LaTe2 (space group Pma2), electrons | r2SCAN+SOC (remark: The undoped crystal's own electrons and holes change the coefficient by 10 μV/K or more up to 10²⁰ per cm³ at 300 K, up to 10²⁰ at 600 K and up to 10²¹ at 900 K, and the second set's often at heavier doping and lower temperature too. Those values, of which some even have their sign reversed, hang on the overlap, and on giving electrons and holes the same relaxation time. r2SCAN can close a real gap. HSE06 gives these bands no gap) | Seebeck coefficient at 600 K and a carrier concentration of 1e+18 cm⁻³: 75 μV K⁻¹ | Seebeck coefficient at 600 K and a carrier concentration of 1e+19 cm⁻³: 73 μV K⁻¹ | Seebeck coefficient at 600 K and a carrier concentration of 1e+20 cm⁻³: 45 μV K⁻¹ | Seebeck coefficient at 600 K and a carrier concentration of 1e+21 cm⁻³: -60 μV K⁻¹